Calculated properties

TiPtSi2 [Pmn21] by SevenNet-l3i5 (machine-learned potential) → unit-cell volume 118.5 Å³, number of formula units Z 2
CsMnAs [P4/nmm] by r2SCAN+rVV10 → unit-cell volume (6 atoms) 169.1 Å³, volume per atom 28.19 Å³